NdZn<sub>2</sub> in Imma, No. 74, (101)-oriented surface, terminated by 2 Zn, with Nd beneath; r2SCAN; surface energy 1.32 J/m2
Y<sub>2</sub>S<sub>2</sub>BrCl in Pmm2, No. 25; r2SCAN+rVV10; energy above hull 7 meV/atom; cohesive energy 5.36 eV/atom; density 3.57 g/cm³
K<sub>2</sub>OsCOBr<sub>5</sub> in Pnma, No. 62; r2SCAN+rVV10; Neel temperature 8.0 K; mean field temperature 14 K; Curie Weiss temperature -7.0 K; magnon bandwidth 7.5 meV; fastest magnon speed 4.9 km/s; slowest magnon speed 1.7 km/s
C<sub>14</sub>H<sub>13</sub>N<sub>4</sub>O<sub>6</sub>V in P-1, No. 2; r2SCAN+rVV10; energy above hull 334 meV/atom; cohesive energy 5.04 eV/atom; density 1.76 g/cm³
Sn<sub>2</sub>P<sub>2</sub>S<sub>6</sub> (tin thiohypodiphosphate) in C2/m, No. 12; r2SCAN+rVV10; mean Bader basin volume (Sn) 24.4 Å³; mean Bader basin volume (P) 10.8 Å³; mean Bader basin volume (S) 30.6 Å³
Ti<sub>2</sub>Te<sub>3</sub> in C2/m, No. 12, (010)-oriented surface, 7.5 Å thick; TM; surface electron affinity 4.31 eV
Sr<sub>2</sub>PtAu<sub>3</sub>Zn<sub>4</sub> in P-4m2, No. 115; r2SCAN; formation energy -0.59 eV/atom
C6H16B10 in P-1; r2SCAN+rVV10 shifted to the HSE06 gap; refractive index at long wavelengths 1.76; electronic permittivity 3.08; refractive index at 589 nm 1.78; birefringence at long wavelengths 0.085; birefringence at 589 nm 0.096; Abbe number 42
AgTaWO<sub>6</sub> in R3, No. 146; at 0 K, r2SCAN+rVV10; largest clamped Pockels coefficient r 62.91 pm/V; largest clamped n³r 876.9 pm/V; clamped n³r over the permittivity along the field in the best direction 14.90 pm/V
C<sub>6</sub>H<sub>9</sub>ClN<sub>2</sub>O<sub>2</sub> in C2/c, No. 15; r2SCAN+rVV10; nearest neighbours (H–O) 1.00 Å; nearest neighbours (H–N) 1.04 Å; nearest neighbours (C–H) 1.09 Å; nearest neighbours (C–N) 1.32 Å; nearest neighbours (C–O) 1.32 Å; nearest neighbours (C–C) 1.35 Å
NaMnF<sub>4</sub> in P2<sub>1</sub>/c, No. 14, (010)-oriented surface, F-terminated, with F beneath; r2SCAN+U; tensile surface stress averaged over directions 0.3 N/m
ZnBe<sub>2</sub>Se<sub>3</sub> in P6<sub>1</sub>, No. 169; r2SCAN+rVV10; formation energy -0.89 eV/atom
MgHgZn<sub>2</sub>S<sub>4</sub> in I-42m, No. 121; r2SCAN; bulk over shear modulus 2.74; longitudinal sound speed 4.68 km/s; transverse sound speed 2.32 km/s; mean sound speed 2.60 km/s; Debye temperature 277 K; minimum lattice thermal conductivity 0.66 W/(m K)
Mg<sub>2</sub>Ir<sub>3</sub>PtGe<sub>4</sub> in P-4m2, No. 115; r2SCAN; reflectance (450 nm) 54 %; reflectance (550 nm) 55 %; reflectance (633 nm) 52 %; reflectance (650 nm) 52 %
Rb<sub>2</sub>TeS<sub>4</sub> in C2/m, No. 12; r2SCAN+rVV10 shifted to the HSE06 gap; refractive index at long wavelengths 2.48; electronic permittivity 6.16; refractive index at 589 nm 2.87; birefringence at long wavelengths 0.667; birefringence at 589 nm 1.027; onset of direct absorption at 1 per μm 2.47 eV
HfTaIr<sub>2</sub> in P4/mmm, No. 123; r2SCAN; formation energy -0.76 eV/atom